With PET-OMat-S (machine-learned potential), we obtain for HfZrC$_2$ (#123) a unit cell volume of 51.17 Å³, a number of atoms in the cell of 4 and a volume per atom of 12.79 Å³. Calculations on CdCrO$_3$(SO$_4$) (#2) with DFT (r2SCAN) yield a unit cell volume of 350.2 Å³ and a number of formula units Z of 2. Calculations on K$_2$SrZn$_2$S$_4$ (#12) with hybrid DFT (HSE06) yield a unit cell volume of 468.6 Å³ and a number of formula units Z of 2. With hybrid DFT (HSE06), we obtain for LaYScAlO$_6$ (#4) a unit cell volume of 232.6 Å³, a number of atoms in the cell of 20 and a volume per atom of 11.63 Å³.